Computed values

I41/a CaMoO4(001) on Fm-3m HfO2(110) | r2SCAN+rVV10 | interfacial work of separation 1.03 J/m2 | minimum distance across the interface d_min 2.23 angstrom | dipole-induced potential shift at the interface 0.32 eV
AgCu3O2 (space group R-3m), temperature: 900, bands: hse06, carriers: electrons, doping: 19 | r2SCAN's bands fitted to HSE06's (with spin-orbit coupling) | HSE06+SOC band gap of the bands used 1.82 eV
Zr3CuN (space group Cmcm, #63) | r²SCAN | compression modulus 153 GPa
Pb(111)–orthorhombic perovskite-type LaScO3(001) interface | r2SCAN+rVV10 (remark: this method failed a lab check: a work of adhesion's change between two substrates) | interfacial work of separation 0.58 J/m2 | effective work of adhesion min(W_sep, 2γ_metal) 0.58 J/m2 | equilibrium wetting angle θ_eq 76 deg
GaUI4 (space group C2/m, #12) | r2SCAN+rVV10 | magnitude of the spin contribution to the uranium magnetic moment in the presence of SOC 2.71 μ_B | net spin moment with SOC 2.90 μB per formula unit
ilmenite NaSbO3, at 600 kelvin | r²SCAN | cubic anharmonicity of the forces at classical thermal amplitudes as a percentage of the harmonic term 19 | 100 × τ_4ph⁻¹/τ_total⁻¹ for heat-carrying modes 14 | percentage contribution of tunneling to thermal conductivity 8
Sn4RuP4 (space group P1, #1) | HSE | largest normal-mode wavenumber at the simulation cell's Brillouin-zone center 373.5 cm-1
ordered Hf0.75Ti0.25TaGe (space group I4mm, #107) | r²SCAN | volume 18 Å3/atom
ordered In0.4Ga0.6As0.2Sb0.8 (space group Imm2, #44) | r²SCAN | lowest zone-center optical phonon frequency (negative if imaginary) 38.87 cm-1 | lattice thermal conductivity at room temperature, averaged over x, y and z 12.28 W/m-K | κ_l,avg (300 K, no isotope scattering) 12.40 W/m-K
Pd2PtSn4 (space group C2/m) | r²SCAN | resistivity × MFP, worst axis 22.7 ×10⁻¹⁶ Ω m²
TaNb2Pd (space group P4mm, #99) | r²SCAN | plasma energy 5.04 eV | Fermi-surface rms average of v_F 4.08 ×10⁵ m/s | bulk resistivity × electron mean free path 8.58 ×10⁻¹⁶ Ω m² | plasma frequency along the direction where it is lowest 4.81 eV | maximum plasma frequency 5.15 eV | resistivity–mean free path product along the best axis 8.04 ×10⁻¹⁶ Ω m²
CaSc2O4 (space group Cmcm, #63), at 300 kelvin | r²SCAN | cubic anharmonicity of the forces at classical thermal amplitudes as a percentage of the harmonic term 14 | 100 × τ_4ph⁻¹/τ_total⁻¹ for heat-carrying modes 9 | percentage contribution of tunneling to thermal conductivity 5
PtGe64 (space group R-3m) | r2SCAN+rVV10 | shear modulus 53 GPa | elastic modulus (E) 127 GPa
B1 SrTe | r²SCAN | D_calc 4.74 g cm⁻³ | E_hull (compound itself excluded from the hull) -338 meV/atom | cohesive energy per atom 4.07 eV per atom [observed: density 4.83 g/cm³ (rock-salt), cohesive energy 165 kcal/mol]
Ag2HgTcF8 (space group P2/m, #10) | HSE | calculated minimum direct energy gap 2.88 eV
Y3InS6 (space group Pnnm, #58) | r²SCAN | phononic thermal conductivity κ_ph parallel to the crystallographic a axis at room temperature from the BTE at the r2SCAN level 1.03 W/m-K | lattice contribution to the thermal conductivity along b at room temperature (Boltzmann transport, r2SCAN meta-GGA) 1.12 W/m-K | c-axis phonon thermal conductivity κ_ph at room temperature (Boltzmann transport equation, r²SCAN meta-GGA) 2.67 W/m-K | Λ_50 at room temperature (phonon BTE, r2SCAN) 7.7 nm | directionally averaged lattice thermal conductivity κ_l at room temperature for a monoisotopic composition (Peierls–Boltzmann equation, r2SCAN) 1.61 W/m-K | proportion of heat-carrying phonon scattering due to four-phonon interactions in an r2SCAN BTE calculation at room temperature 9.6 %
glassy Ge28Te48Se24 (at.%) | r2SCAN+rVV10 (remark: a learned potential made the glass; this method failed its lab check; its conductivities tend to be low) | diffuson thermal conductivity (Allen-Feldman) at room temperature 0.130 W/m-K | thermal diffusivity α at room temperature 0.109 mm²/s
PdNi4 (space group C2/m, #12) | GGA-PBEsol | magnetic moment per atom 0.6 μ_B/atom
K4NiO4 (space group P42/nmc, #137) | r2SCAN+U | magnetic moment per atom 0.0 μ_B/atom
ScMn2Sn2 (space group I4/mmm, #139) | r²SCAN | average imaginary part of the interband relative permittivity (800–2500 nm) 29
TaIr2Cu (space group I4/mmm, #139) | GGA-PBEsol | volume 14 Å3/atom
Rb2Ag2ThS4 (space group C2/m, #12) | r²SCAN | lowest zone-center optical phonon frequency (negative if imaginary) 52.62 cm-1 | mean electronic dielectric constant ε_∞ 4.895 | directionally averaged long-wavelength refractive index 2.212
CuPdSbSe3 (space group P212121, #19), 121Sb Mössbauer spectrum | r²SCAN | Sb isomer shift δ (vs. InSb) -4.86 mm/s | Sb quadrupole coupling constant 8.82 mm/s | antimony electric field gradient (V_zz) -20.1 ×10²¹ V/m² | EFG asymmetry parameter η at the Sb site 0.38
MnGa2Sn6 (space group P-62m, #189) | AM05 (remark: not the ground state) | volume 22 Å3/atom
SrPdGa2 (space group Cmcm, #63) | r²SCAN | compression modulus 57 GPa
Bi (space group C2/m) | r2SCAN+rVV10 | stiffness coefficient c46 0.7 GPa
(100)-oriented ordered Sr0.5Ca0.5PdSn2 surface (space group Amm2, #38), top layer a half layer of Sn, then CaPd and, on the other side, top layer a half layer of Sn, then Sn and SrPd | r²SCAN | averaged surface energy E_surf 0.78 J/m2 | half the trace of the mean surface stress tensor (tensile positive) 1.0 N/m
Ba2Pt2In3 (space group C2/m, #12) | r²SCAN | interband part of Im ε(ω) at a photon energy of 3 eV 9.6 | interband part of Im ε(ω) at a photon energy of 5 eV 4.7
(10-11)-oriented ordered Hf0.75Zr0.25N surface (space group P63/mmc, #194), top layer N (out of HfN2), then Hf (out of HfN2), Zr (out of ZrN), N (out of ZrN), N, N (out of HfN2), Hf, Hf, HfN (out of HfN2), ZrN, Hf, N (out of ZrN) and N | r²SCAN | E_vac − E_F 2.9 eV
K2SrSnBr6 (space group R3, #146), neutral interstitial K, 30-atom host supercell | r2SCAN+D3(BJ) | net μ_spin per cell 1 μ_B | largest single-site spin moment (m_max) 0.394 μ_B
ordered K2Na0.5Li0.5BP2 (space group Cm, #8) | v2-sregTM | 50th-percentile optical transition energy 4.177 eV
RbPt2S3 (space group R-3m, #166), vacancy on the S sublattice | r2SCAN with HSE06 band edges | number of unpaired spins in charge state +2 0.00 | number of unpaired spins in charge state +1 1 | number of unpaired spins in charge state 0 0.00 | number of unpaired spins in charge state -1 1